Computed values

Calculations on TaNbC [P3m1] with r²SCAN yield a quadrupole coupling size (Nb) of 25.4 MHz, a highest NQR line (Nb) of 4.23 MHz and a field gradient Vzz (C) of 0.00 ×10²¹ V/m².
With r²SCAN, we obtain for Zr4CuAs [P4/mcc] a quadrupole coupling size (Cu) of 17.9 MHz, a highest NQR line (Cu) of 8.93 MHz, a field gradient Vzz (As) of 18.3 ×10²¹ V/m², a field gradient's asymmetry (As) of 0.00, a quadrupole coupling size (As) of 138 MHz and a highest NQR line (As) of 68.8 MHz.
With r²SCAN, we obtain for BaCoP [Cmce] a quadrupole coupling size (Co) of 93.4 MHz, a highest NQR line (Co) of 19.5 MHz, a field gradient Vzz (P) of 4.60 ×10²¹ V/m² and a field gradient's asymmetry (P) of 0.95.
With r²SCAN+rVV10, we obtain for Sr₂NI [P6₃/mmc] a quadrupole coupling size (N) of 0.526 MHz, a highest NQR line (N) of 0.394 MHz, a field gradient Vzz (I) of 17.7 ×10²¹ V/m², a field gradient's asymmetry (I) of 0.00, a quadrupole coupling size (I) of 295 MHz and a highest NQR line (I) of 88.6 MHz.
Calculations on NaMgZnF₆ [P4₂nm] with r²SCAN yield a quadrupole coupling size (Mg) of 2.51 MHz, a highest NQR line (Mg) of 0.752 MHz, a field gradient Vzz (Zn) of -4.39 ×10²¹ V/m², a field gradient's asymmetry (Zn) of 0.53, a quadrupole coupling size (Zn) of 12.9 MHz and a highest NQR line (Zn) of 3.70 MHz.
With r²SCAN, we obtain for LaZrPd₂ [P4/mmm] a quadrupole coupling size (Zr) of 24.8 MHz, a highest NQR line (Zr) of 7.43 MHz, a field gradient Vzz (Pd) of -7.68 ×10²¹ V/m², a field gradient's asymmetry (Pd) of 0.00, a quadrupole coupling size (Pd) of 122 MHz and a highest NQR line (Pd) of 36.7 MHz.
Calculations on K₃Bi₃TiS₈ [R-3m] with r²SCAN+rVV10 yield a quadrupole coupling size (Bi) of 37.2 MHz, a highest NQR line (Bi) of 5.80 MHz, a field gradient Vzz (Ti) of 0.88 ×10²¹ V/m², a field gradient's asymmetry (Ti) of 0.00, a quadrupole coupling size (Ti) of 5.27 MHz and a highest NQR line (Ti) of 1.13 MHz.
With r²SCAN+rVV10, we obtain for Cs₂MnS₂ [Ibam] a quadrupole coupling size (Mn) of 17.6 MHz, a highest NQR line (Mn) of 5.27 MHz, a field gradient Vzz (S) of -2.38 ×10²¹ V/m², a field gradient's asymmetry (S) of 0.02, a quadrupole coupling size (S) of 4.00 MHz and a highest NQR line (S) of 2.00 MHz.
With r²SCAN+rVV10, we obtain for CsRbHfSe3 [C2/c] a quadrupole coupling size (Rb) of 11.0 MHz, a highest NQR line (Rb) of 6.24 MHz, a field gradient Vzz (Hf) of -10.9 ×10²¹ V/m², a field gradient's asymmetry (Hf) of 0.54, a quadrupole coupling size (Hf) of 889 MHz and a highest NQR line (Hf) of 185 MHz.
With r²SCAN+rVV10, we obtain for Ti3NbS8 [R-3m] a quadrupole coupling size (Nb) of 35.2 MHz and a highest NQR line (Nb) of 5.87 MHz.
Calculations on LiBr·H2O [Cmcm] with r²SCAN yield a quadrupole coupling size (H) of 0.255 MHz, a highest NQR line (H) of 0.199 MHz, a field gradient Vzz (Br) of 2.75 ×10²¹ V/m², a field gradient's asymmetry (Br) of 0.45, a quadrupole coupling size (Br) of 20.5 MHz and a highest NQR line (Br) of 10.6 MHz.
Calculations on KNaZrSe₃ [C2/c] with r²SCAN+rVV10 yield a quadrupole coupling size (Na) of 1.13 MHz, a highest NQR line (Na) of 0.577 MHz, a field gradient Vzz (Zr) of -4.21 ×10²¹ V/m², a field gradient's asymmetry (Zr) of 0.89, a quadrupole coupling size (Zr) of 17.9 MHz and a highest NQR line (Zr) of 4.82 MHz.
With r²SCAN, we obtain for CuInGeS₄ [I-4] a quadrupole coupling size (In) of 32.3 MHz, a highest NQR line (In) of 5.38 MHz, a field gradient Vzz (Ge) of 0.55 ×10²¹ V/m², a field gradient's asymmetry (Ge) of 0.00, a quadrupole coupling size (Ge) of 2.58 MHz and a highest NQR line (Ge) of 0.431 MHz.
Calculations on SrPd₂Sn₂ [I4/mmm] with r²SCAN yield a quadrupole coupling size (Pd) of 29.3 MHz, a highest NQR line (Pd) of 8.80 MHz, a field gradient Vzz (Sn) of 9.92 ×10²¹ V/m² and a field gradient's asymmetry (Sn) of 0.00.
With r²SCAN, we obtain for SrCuAgSn₂ [I-4m2] a quadrupole coupling size (Cu) of 2.66 MHz, a highest NQR line (Cu) of 1.33 MHz, a field gradient Vzz (Ag) of -1.02 ×10²¹ V/m², a field gradient's asymmetry (Ag) of 0.00, a field gradient Vzz (Sn) of 9.09 ×10²¹ V/m² and a field gradient's asymmetry (Sn) of 0.10.
Calculations on LiCuCoF₆ [P4₂nm] with r²SCAN+U yield a quadrupole coupling size (Cu) of 155 MHz, a highest NQR line (Cu) of 77.8 MHz, a field gradient Vzz (Co) of 18.2 ×10²¹ V/m², a field gradient's asymmetry (Co) of 0.12, a quadrupole coupling size (Co) of 185 MHz and a highest NQR line (Co) of 39.5 MHz.
With r²SCAN, we obtain for SrAl(PO₄)₂ [P-3m1] a quadrupole coupling size (Al) of 0.273 MHz, a highest NQR line (Al) of 0.082 MHz, a field gradient Vzz (P) of -1.45 ×10²¹ V/m² and a field gradient's asymmetry (P) of 0.00.
Calculations on Ba2MgZn3Al4 [P-4m2] with r²SCAN yield a quadrupole coupling size (Mg) of 4.18 MHz and a highest NQR line (Mg) of 1.25 MHz.
With r²SCAN+U+rVV10, we obtain for CsHgCo₂Br₈ [R-3] a quadrupole coupling size (Co) of 8.73 MHz and a highest NQR line (Co) of 1.85 MHz.
With r²SCAN+rVV10, we obtain for Cs₆Au₂OBr₂ [C2/m] a quadrupole coupling size (Br) of 9.32 MHz and a highest NQR line (Br) of 4.75 MHz.
Calculations on Pd7InGe2 [I4/mmm] with r²SCAN yield a quadrupole coupling size (Ge) of 2.39 MHz and a highest NQR line (Ge) of 0.398 MHz.
Calculations on HfZrSb [P4/nmm] with r²SCAN yield a quadrupole coupling size (Zr) of 33.6 MHz, a highest NQR line (Zr) of 10.1 MHz, a field gradient Vzz (Sb) of -1.98 ×10²¹ V/m², a field gradient's asymmetry (Sb) of 0.00, a quadrupole coupling size (Sb) of 25.9 MHz and a highest NQR line (Sb) of 7.78 MHz.
Calculations on CaZrB₄ [P6/mmm] with r²SCAN yield a quadrupole coupling size (Zr) of 20.9 MHz, a highest NQR line (Zr) of 6.27 MHz, a field gradient Vzz (B) of 0.55 ×10²¹ V/m², a field gradient's asymmetry (B) of 0.00, a quadrupole coupling size (B) of 0.544 MHz and a highest NQR line (B) of 0.272 MHz.
With r²SCAN, we obtain for RbK₃Os₂O₆ [P-3] a quadrupole coupling size (O) of 2.32 MHz and a highest NQR line (O) of 0.655 MHz.